Simulation summary

compound  symmetry  method  result
RuIrF6  R-3  r2SCAN  average ruthenium spin moment with its induced spin polarisation included 1 μB
molybdenum(IV) fluoride (MoF4)  P42/mnm  r2SCAN+U+rVV10  average molybdenum spin moment with its induced spin polarisation included 2 μB
TbCr4Al8  I4/mmm  r2SCAN  average chromium spin moment with its induced spin polarisation included 2.99 μB
BaCoWO6  C2  r2SCAN+U  average cobalt spin moment with its induced spin polarisation included 1 μB